{"formula": "WS2", "sg": "R-3m", "xc": "rMS-RPBEl", "density of states N(E) averaged over approximately E_F ± 0.2 eV [states/eV per atom]": 0.362, "mean Fermi velocity ⟨v_F⟩ [10⁵ m/s]": 4.669}
{"formula": "Pd2V2C", "sg": "R-3m", "case": "(10-11) surface, 7.3-Å-thick slab", "xc": "HSE12s", "density of states N(E) averaged over approximately E_F ± 0.2 eV [states/eV per atom]": 0.482}
{"formula": "Ru2CoPt4Cu", "sg": "P4/mmm", "xc": "LDA", "density of states N(E) averaged over approximately E_F ± 0.2 eV [states/eV per atom]": 1.338, "spin polarization near the Fermi level [%]": -8.82, "maximum spin magnetic moment on a single atom [μB]": 1.621}
{"formula": "Zr4TiHfSi4", "sg": "P4/m", "case": "biaxially strained by +1% in the (001) plane", "xc": "HSE03", "density of states N(E) averaged over approximately E_F ± 0.2 eV [states/eV per atom]": 0.703, "E(ε) − E(0) [meV per atom]": 3.066, "mean biaxial stress (tension positive) [GPa]": 2.740}
{"formula": "B2 TaRu", "sg": "Pm-3m", "case": "at 1.5 GPa", "xc": "PBEsol", "density of states N(E) averaged over approximately E_F ± 0.2 eV [states/eV per atom]": 1.525, "mean Fermi velocity ⟨v_F⟩ [10⁵ m/s]": 3.503}
{"formula": "AuIrHf4", "sg": "P4/mmm", "xc": "LDA", "density of states N(E) averaged over approximately E_F ± 0.2 eV [states/eV per atom]": 0.533}
{"formula": "Zn5Au", "sg": "F-43m", "xc": "HSE06", "density of states N(E) averaged over approximately E_F ± 0.2 eV [states/eV per atom]": 0.239}
{"formula": "Al3NiRu2", "sg": "P4/mmm", "case": "under uniaxial strain of +1.6% in the [001] direction, other dimensions fixed", "xc": "AM05", "density of states N(E) averaged over approximately E_F ± 0.2 eV [states/eV per atom]": 0.569, "E(ε) − E(0) [meV per atom]": 3.070, "tension-positive uniaxial stress [GPa]": 5.113}
{"formula": "SnAg3Pt4", "sg": "I4/mmm", "xc": "r²SCAN+rVV10", "remark": "doubtful: the k-mesh, or the interpolation on it, may be too coarse", "density of states N(E) averaged over approximately E_F ± 0.2 eV [states/eV per atom]": 0.325}
{"formula": "Zn2AgZr", "sg": "Fm-3m", "xc": "rSCAN", "density of states N(E) averaged over approximately E_F ± 0.2 eV [states/eV per atom]": 0.431, "mean Fermi velocity ⟨v_F⟩ [10⁵ m/s]": 5.352}
{"formula": "Sb2B2P3As", "sg": "P3m1", "case": "at the lattice parameters of Al2B2P3As", "xc": "PBEsol", "density of states N(E) averaged over approximately E_F ± 0.2 eV [states/eV per atom]": 0.331}
{"formula": "SnAuPd3", "sg": "C2/c", "case": "(001) surface, 6.9-Å-thick slab", "xc": "r²SCAN+SOC", "density of states N(E) averaged over approximately E_F ± 0.2 eV [states/eV per atom]": 0.469}
{"formula": "Ta2Ti2C3", "sg": "C2/m", "case": "at the lattice parameters of Cr2Ta2C3", "xc": "r²SCAN-L", "density of states N(E) averaged over approximately E_F ± 0.2 eV [states/eV per atom]": 0.204}
{"formula": "B2 GaCo", "case": "biaxially strained by +1% in the (111) plane", "xc": "r²SCAN", "density of states N(E) averaged over approximately E_F ± 0.2 eV [states/eV per atom]": 0.643, "mean Fermi velocity ⟨v_F⟩ [10⁵ m/s]": 2.579, "E(ε) − E(0) [meV per atom]": 2.933, "mean biaxial stress (tension positive) [GPa]": 3.962}
{"formula": "WHf2SSe5", "sg": "P3m1", "xc": "rVV10", "density of states N(E) averaged over approximately E_F ± 0.2 eV [states/eV per atom]": 0.252, "polycrystalline shear modulus in the Voigt-Reuss-Hill approximation [GPa]": 26.09, "modulus of elasticity (Hill average) [GPa]": 63.91, "elastic tensor component C11 [GPa]": 117.2, "elastic tensor component C12 [GPa]": 22.47, "elastic tensor component C13 [GPa]": 13.28}
{"formula": "Sc4ZrFe5", "sg": "P4/mmm", "case": "at 2 GPa", "xc": "HSEsol", "density of states N(E) averaged over approximately E_F ± 0.2 eV [states/eV per atom]": 0.591, "spin polarization near the Fermi level [%]": -26.95, "maximum spin magnetic moment on a single atom [μB]": 2.519}